Simulation summary

Task: estimate the r2SCAN+rVV10 result for orthorhombic perovskite-structured YAlO$_3$(100) with a Cu$_3$Au(111) overlayer.
Answer: interfacial separation 2.18 angstrom

Task: estimate the r2SCAN+rVV10 shifted to the HSE06 gap result for C$_{10}$H$_6$N$_2$S$_2$ (C2/c, monoclinic).
Answer: calculated optical absorption onset relative to E$_g$ 0.68 eV, E$_{onset}$ (direct absorption, α = 10/μm) 3.88 eV, coefficient of direct absorption for 589 nm light 0.00 per μm and ideal solar cell efficiency for a 0.5 μm thick absorber with direct absorption only 3.4 %

Task: estimate the r2SCAN meta-GGA result for PdCu$_4$Al$_5$ (P4/mmm, tetragonal).
Answer: density of electronic states at ε$_F$ 0.21 per eV per atom

Task: estimate the r2SCAN+rVV10 result for Nb$_5$Cr (Cmmm, orthorhombic) (at 20 GPa).
Answer: mean atomic volume 15 A^3/atom